Simulation summary

* ScTa2Ga4, (101)-cut slab, approximately 13 Å thick, indexed in the unit cell of the ordered structure: DFT-LDA density of states within about 0.2 eV of the Fermi level 0.605 states/eV per atom
* TiVMo2O6 [R3], +3.6% biaxial strain in the (0001) plane: r2SCAN meta-GGA (remark: doubtful: the cells may be in different spin or electronic states, so their differences needn't come from the stated change) density of states within about 0.2 eV of the Fermi level 0.429 states/eV per atom, largest spin moment on one atom 1.506 μB, energy relative to the unstrained cell 54.91 meV/atom, mean in-plane stress, positive in tension 3.637 GPa
* NiZn2Si [I-4m2], on the lattice of NiCu2Si: r2SCAN meta-GGA density of states within about 0.2 eV of the Fermi level 0.421 states/eV per atom, mean Fermi velocity 5.447 10⁵ m/s, largest spin moment on one atom 0.000 μB
* orthorhombic CuCd [Pnma, #62]: rev-vdW-DF2 (remark: doubtful) density of states within about 0.2 eV of the Fermi level 0.282 states/eV per atom
* rhombohedral ordered InP0.6As0.4 (11-20) surface [R-3m, #166], 5.8-Å-thick slab: DFT-LDA density of states within about 0.2 eV of the Fermi level 0.497 states/eV per atom
* TiAgSn [F-43m]: HSE06 hybrid DFT (remark: not the ground state) density of states within about 0.2 eV of the Fermi level 0.893 states/eV per atom, spin polarisation near the Fermi level 92.50 %, elastic constant C11 -12.61 GPa, elastic constant C12 145.1 GPa, elastic constant C44 48.42 GPa, largest spin moment on one atom 0.970 μB
* rhombohedral Cs3In3P2 [R-3m, #166]: DFT-LDA density of states within about 0.2 eV of the Fermi level 1.163 states/eV per atom
* tetragonal AlTi4W5 [P4/mmm, #123]: DFT (PBEsol) density of states within about 0.2 eV of the Fermi level 1.138 states/eV per atom, elastic constant C12 169.3 GPa, elastic constant C44 48.09 GPa
* TiVGe [I4/mmm]: AM05 density of states within about 0.2 eV of the Fermi level 0.564 states/eV per atom
* Co4Ni, (110)-cut slab, approximately 8 Å thick, {210} in cubic notation, with ruthenium replacing the outermost cobalt: r2SCAN meta-GGA density of states within about 0.2 eV of the Fermi level 0.825 states/eV per atom, spin polarisation near the Fermi level -56.56 %, largest spin moment on one atom 1.966 μB
* rhombohedral Mg4Au2In [R-3m, #166]: r2SCAN+SOC density of states within about 0.2 eV of the Fermi level 0.327 states/eV per atom
* rhombohedral YHgSTe [R-3m, #166]: TASK density of states within about 0.2 eV of the Fermi level 0.623 states/eV per atom
* trigonal Hf2ZrSe5Te [P3m1, #156]: r2SCAN+rVV10 density of states within about 0.2 eV of the Fermi level 0.121 states/eV per atom
* tetragonal Ti3Mn2Fe [P4/mmm, #123], ε_biax = -3% in the (001) plane: DFT-LDA density of states within about 0.2 eV of the Fermi level 0.856 states/eV per atom, largest spin moment on one atom 0.000 μB
* tetragonal MnFeCo3Ni3 [P4mm, #99]: SCAN density of states within about 0.2 eV of the Fermi level 0.650 states/eV per atom, spin polarisation near the Fermi level -53.57 %, largest spin moment on one atom 3.356 μB
* hexagonal ZrTiSi [P-62m, #189]: BLYP density of states within about 0.2 eV of the Fermi level 0.809 states/eV per atom